First-principles data

Q: What does r²SCAN+SOC give for monoclinic Na2HgBr3Cl (space group Cm, #8)?
A: The cell volume V is 418.5 Å³ and the number of atoms in the cell is 14.

Q: What does PBEsol give for rhombohedral barium zinc fluoride (space group R-3m, #166)?
A: The cell volume V (hexagonal axes, Z = 3) is 267.1 Å³.

Task: estimate the PET-OMat-S (machine-learned potential) result for orthorhombic LaAuInGa2 (space group Imm2, #44).
Answer: cell volume V (10 atoms) 227.0 Å³ and volume per atom 22.70 Å³

Task: estimate the PBEsol+D3(BJ) result for HgBe3S3Se (space group R3m).
Answer: cell volume V (hexagonal axes, 24 atoms) 402.8 Å³